First-principles data

- K4AgAu(1 0 0) surface [I422]: GGA-PBEsol surface energy 0.07 J/m²
- C18H16O4S2 [P-1]: r2SCAN+rVV10 shear modulus 6.0 GPa, Young's modulus 15.8 GPa, Poisson ratio 0.31, density 1.61 g/cm³, hydrostatic bulk modulus 12.9 GPa, universal anisotropy index 3.8